Within r²SCAN, ZnSiP in C2/m, monoclinic is found to have an E_f of -0.20 eV atom⁻¹.

Within r2SCAN-L, Sn3Ge5 in R3m is found to have a calculated E_g of 0.00 eV.

KYTe2O6 in Pnma, orthorhombic was studied in r2SCAN+D4, where its calculated E_g^dir equals 3.37 eV.

In3PtRhTi3 in P-6, hexagonal was studied in r²SCAN, where its elastic constant C11 equals 217 GPa, its elastic constant C12 equals 104 GPa, its elastic constant C13 equals 92.7 GPa, its elastic constant C33 equals 194 GPa and its elastic constant C44 equals 66.1 GPa.

TaInSr2O6 in Fm-3m, cubic was studied in r²SCAN, where its Ta–O nearest-neighbor distance equals 1.97 Å, its In–O nearest-neighbor distance equals 2.12 Å and its Sr–O nearest-neighbor distance equals 2.89 Å.

Within r2SCAN+U, W2TaAlO8 in P2/c, monoclinic is found to have a hole effective mass along the c axis of 4.8 m₀, a hole effective mass perpendicular to the bc plane of 11 m₀ and a hole effective mass along the b axis of 18 m₀.

Within r²SCAN, AlPt2Sr in R-3m, rhombohedral is found to have a bulk resistivity times mean free path along the axis where the product is largest of 24.8 ×10⁻¹⁶ Ω m².

Within SCAN, SiPd2 in I4/mmm, tetragonal (remark: doubtful) is found to have an average Fermi velocity of 8.277 10⁵ m/s.

Al2Zn3Te6 in R3, rhombohedral (at 600 kelvin) was studied in r2SCAN+rVV10, where its median phonon mean free path for heat conduction equals 61 nm, its median speed of heat-carrying phonons equals 1.8 km s⁻¹ and its median phonon scattering time for heat-carrying modes equals 30 ps.

double perovskite LuBa2SbO6 was studied in DD-r2SCANH, where its calculated E_g equals 6.38 eV.

PtSb(10-11) grown on PbTe(100) was studied in r2SCAN+rVV10 (remark: this method failed a lab check: work of separation), where its work of separation W_sep equals 1.07 J m-2.

Fe2WV3 in P4/mmm, tetragonal was studied in r²SCAN, where its saturation magnetisation μ_0M_s equals 0.23 T and its spin polarization P at the Fermi energy equals 30 %.